* orthorhombic Sn$_{8}$ZnSr$_{4}$ [Pmm2]: r²SCAN energy above hull (E$_{hull}$) 111 meV per atom, cohesive energy E$_{c}$ 3.13 eV atom⁻¹, density of states at the Fermi energy 0.42 per eV per atom, bare Sommerfeld coefficient 12.9 mJ/(mol K²), D$_{calc}$ 5.58 g/cm³, formation enthalpy with spin-orbit coupling -0.456 eV atom⁻¹
* tetragonal Pt$_{12}$FeV$_{3}$ [P4/mmm]: r²SCAN energy above hull (E$_{hull}$) 0.0 meV per atom, cohesive energy E$_{c}$ 5.90 eV atom⁻¹, density of states at the Fermi energy 0.93 per eV per atom, bare Sommerfeld coefficient 35.2 mJ/(mol K²), D$_{calc}$ 17.91 g/cm³, formation enthalpy with spin-orbit coupling -0.453 eV atom⁻¹
* orthorhombic Ti [Ibam]: r²SCAN energy above hull (E$_{hull}$) 12 meV per atom, cohesive energy E$_{c}$ 4.68 eV atom⁻¹, density of states at the Fermi energy 1.00 per eV per atom, bare Sommerfeld coefficient 2.35 mJ/(mol K²), D$_{calc}$ 4.60 g/cm³; vs lab value: Ti (P63/mmc): cohesive energy 4.9 eV per atom (heat of sublimation), Sommerfeld coefficient 3.3 mJ/(mol K²) (low temperature); Ti (α, hexagonal, P63/mmc): density 4.5 g/cm³
* hexagonal Al$_{9}$FeMg [P6$_{3}$/mmc]: r²SCAN energy above hull (E$_{hull}$) 90 meV per atom, cohesive energy E$_{c}$ 3.52 eV atom⁻¹, density of states at the Fermi energy 0.42 per eV per atom, bare Sommerfeld coefficient 11.0 mJ/(mol K²), D$_{calc}$ 2.84 g/cm³